Simulation summary

Task: estimate the r2SCAN result for NaLa2PS2 (P-3m1, No. 164).
Answer: density 4.15 g/cm³, energy above competing phases 3 meV/atom and cohesive energy 5.06 eV/atom

Q: What does HSE06@PBE give for sodium lithium barium arsenide (NaLiBa2As2) (P-62m, No. 189)?
A: The computed smallest direct gap is 1.403 eV.

Q: What does r²SCAN with independent particles and r²SCAN's gap, where absorption reaches 1 per μm give for SrAsH (R3m) (remark: by direct transitions alone, 1.00 eV above the indirect gap)?
A: The photon energy at which absorption reaches 1 per μm is 2.01 eV.

Q: What does r²SCAN with independent particles and r²SCAN's gap give for ilmenite-type CdSnO3?
A: The electronic permittivity by independent particles is 4.33 and the spread of the onset of absorption between polarisations is 0.16 eV.

Task: estimate the r2SCAN result for Lu2IrPt intermetallic (Fm-3m, No. 225).
Answer: resistivity at 300 K 6.2 μΩ cm

Task: estimate the LDA result for a nanosheet of indium telluride (InTe) (R3m, No. 160) (2 layers).
Answer: cleavage energy 0.17 J/m2

Q: What does r2SCAN give for cesium thallium aluminum fluoride (CsTl2AlF6) (I4/mmm, No. 139)?
A: The volume is 18.4 Å³/atom.

Q: What does HSE06 give for BaAl2S4 (I-4)?
A: The volume is 26.5 Å³/atom.